| formula | symmetry | case | functional | remark | c-axis resistivity–mean free path product [10⁻¹⁶ Ω m²] |
|---|---|---|---|---|---|
| tetragonal CaScTaCu2 | I-4m2, #119 | - | DFT (r2SCAN) | doubtful: two programs disagree under PBEsol | 20.83 |
| BaRh2B2 | I4/mmm | - | DFT (r2SCAN) | - | 46.01 |
| hexagonal NiCo2SiGe | P-6m2, #187 | under 3 GPa | DFT-PBEsol | - | 15.67 |